| Compound | Space group | Case | Method | Binding energy for single-Be insertion [eV] | Effective volume of one added beryllium atom [Å³] | Change in total magnetic moment of the cell on adding one Be atom [μ_B] |
|---|---|---|---|---|---|---|
| Y5Zr3N8 | R-3m | point defect Be_i | DFT-r2SCAN | -3.27 | 8.8 | 0.00 |